Q: What does r2SCAN+rVV10 give for Rb$_{2}$MgSnF$_{6}$ [#225]?
A: The net moment per formula unit is 0.00 μB.

Task: estimate the DFT (r2SCAN) result for CeTi$_{4}$N$_{6}$ [#63].
Answer: magnetic moment 0.00 μB/formula unit

Task: estimate the r2SCAN+rVV10 result for CoNbO$_{4}$ [#12].
Answer: net magnetic moment per formula unit 0.00 μB

Task: estimate the DFT (r2SCAN) result for TiNb$_{2}$C$_{3}$ [#139].
Answer: magnetic moment 0.00 μB/formula unit

Q: What does r2SCAN+rVV10 give for MgZn$_{2}$Be$_{2}$Te$_{5}$ [#156]?
A: The magnetic moment is 0.00 μB/formula unit.

Task: estimate the r2SCAN+rVV10 result for triclinic DyB₂O₄I [P1̄, No. 2] (remark: 4f moments left out).
Answer: net magnetic moment 0.00 μB per formula unit

Task: estimate the DFT (r2SCAN) result for MgPt2Bi [Fm-3m].
Answer: total magnetic moment 0.00 μB/formula unit

Task: estimate the hybrid DFT (HSE06) result for USnS [#129] (remark: doubtful: the cells may be in different spin or electronic states, so their differences needn't come from the stated change; another spin order may be lower).
Answer: magnetic moment per formula unit 3.02 μB

Task: estimate the DFT (r2SCAN) result for Ta$_{4}$MoReN$_{4}$ [#123].
Answer: net magnetic moment 0.00 μB per formula unit

Task: estimate the PBEsol+SOC result for CaZrCo$_{2}$ [#123] (remark: another spin order may be lower).
Answer: magnetic moment 0.55 μB/formula unit

Task: estimate the HSE03 result for Rh2Ni [Pmmn] (remark: another spin order may be lower).
Answer: magnetic moment 1.87 μB/formula unit

Q: What does DFT (r2SCAN) give for Hf(AsO$_{4}$)Cl [#15]?
A: The total magnetic moment is 0.00 μB per formula unit.

Q: What does DFT (r2SCAN) give for Y$_{2}$O$_{2}$(SO$_{4}$) [#15]?
A: The net magnetic moment is 0.00 μB per formula unit.

Q: What does r2SCAN+D3(BJ) give for VSn2Se6 [C2/m] (remark: another spin order may be lower)?
A: The total magnetic moment is 1.14 μB per formula unit.

Task: estimate the DFT (r2SCAN) result for InGa$_{2}$AlO$_{6}$ [#2].
Answer: net moment 0.00 μB/formula unit

Q: What does r2SCAN+U give for K$_{4}$Mg$_{3}$VF$_{12}$ [#229]?
A: The net magnetic moment is 3.0 μB/formula unit.

Q: What does DFT-PBEsol give for Fe$_{2}$Pt$_{3}$Ni$_{2}$ [#160] (remark: another spin order may be lower)?
A: The magnetic moment per formula unit is 7.71 μB.

Task: estimate the r2SCAN+U result for TiNb$_{3}$(PO$_{4}$)$_{6}$ [#1].
Answer: net moment per formula unit 1.00 μB

Task: estimate the hybrid DFT (HSE06) result for UCu$_{2}$Ge$_{2}$ [#139] (remark: other calculations of this phase find no net moment).
Answer: total magnetic moment 2.73 μB per formula unit

Task: estimate the hybrid DFT (HSE06) result for PaHf$_{2}$O$_{2}$N$_{3}$ [#63].
Answer: total spin moment 0.00 μB per formula unit

Task: estimate the r2SCAN+rVV10 result for Cs$_{2}$Hg$_{3}$I$_{8}$ [#8].
Answer: net magnetic moment per formula unit 0.00 μB

Task: estimate the DFT-PBE result for Ba$_{2}$HfGeO$_{6}$ [#225].
Answer: net magnetic moment 0.00 μB per formula unit

Q: What does r2SCAN+U+rVV10 give for MnZr6I12 [R-3]?
A: The total magnetic moment per formula unit is 0.00 μB.

Q: What does DFT (r2SCAN) give for In$_{6}$WO$_{12}$ [#148]?
A: The total spin moment is 0.00 μB per formula unit.